formula & symmetry & method & formation energy per atom [eV/atom] \\
\hline
orthorhombic GaN4SbZn2 & Pna2_1, #33 & r2SCAN+rVV10 & -0.22 \\